[PBEsol+DMFT] Rh3Ti [R-3m]: electronic specific heat coefficient = 9.280 mJ/(mol K²); vs measured: Rh3Ti (Pm-3m): Sommerfeld coefficient 11.4 mJ/(mol K²) (low-temperature specific heat)
[r2SCAN+rVV10] SrIn2Bi2 [Cmcm]: energy above the ground-state hull = 89 meV/atom, E_coh per atom = 2.85 eV atom⁻¹, density of states at the Fermi level = 0.44 per eV per atom, unrenormalised electronic heat capacity coefficient = 5.20 mJ/(mol K²), calculated density = 7.90 g/cm^3, DFT+SOC formation energy = -0.399 eV atom⁻¹
[PBEsol+DMFT] MoRu [Pm-3m]: electronic specific heat coefficient = 16.250 mJ/(mol K²)
[DFT (r2SCAN)] V3Cr3Sn2 [R32]: energy above the ground-state hull = 98 meV/atom, E_coh per atom = 3.87 eV atom⁻¹, density of states at the Fermi level = 0.34 per eV per atom, unrenormalised electronic heat capacity coefficient = 6.48 mJ/(mol K²), calculated density = 6.95 g/cm^3, DFT+SOC formation energy = 0.002 eV atom⁻¹